With r2SCAN + spin-orbit coupling, we obtain for Hf₂NiPt₉ (space group P4/mmm, #123) an orbital moments (spins along b, Ni) of 0.050 μB and an orbital moments (spins along a, Ni) of 0.071 μB.